Calculated properties

PBE gives tungsten a unit cell volume (2 atoms) of 32.22 Å³.

r²SCAN+U predicts that triclinic TiSi2O5 (No. 2) has a unit cell volume (Z = 6) of 612.0 Å³.

WC predicts that tetragonal HgCu4 (No. 87) has a unit cell volume of 131.2 Å³ and a number of atoms in the cell of 10.

PBEsol predicts that hexagonal RbSe (No. 189) has a unit cell volume (12 atoms) of 449.2 Å³ and a volume per atom of 37.44 Å³.

r2SCAN gives Ta2NbWC4 (P-6m2) a unit cell volume (8 atoms) of 90.06 Å³.

r2SCAN gives tetragonal LaCoAs (No. 109) a unit cell volume of 254.8 Å³ and a number of atoms in the cell of 12.

HSE06+D3 predicts that rhombohedral Bi2SnS4 (No. 166) has a unit cell volume (hexagonal axes, 21 atoms) of 513.2 Å³.

HSE06 predicts that orthorhombic Be(OH)F (No. 31) has a unit cell volume (8 atoms) of 67.76 Å³.

r²SCAN+D3(BJ) gives Ag4Br3Cl (P-43m) a unit cell volume of 230.9 Å³ and a number of atoms in the cell of 8.

r2SCAN gives Na2CdGe (Cmcm) a unit cell volume (Z = 4) of 405.6 Å³.

WC gives cubic Cr3Au (No. 223) a unit cell volume of 102.1 Å³ and a number of atoms in the cell of 8.

PET-OMAD-S+D3(BJ) (machine-learned potential) gives hexagonal cesium telluride (No. 194) a unit cell volume of 251.8 Å³ and a number of formula units Z of 2.